With r²SCAN, we obtain for orthorhombic FeCo2Ir2ZnGa2 in Imma a magnetization M of 0.70 Bohr magnetons per atom. With r²SCAN, we obtain for monoclinic MgSc4HfN6 in C2/m a magnetization M of 0.00 Bohr magnetons per atom.